When LaTh3N4 (Cmmm) (element: Th) is calculated with r²SCAN, harmonic, the RMS displacement of Th along one axis at 298 K (r2SCAN) is 0.06 Å.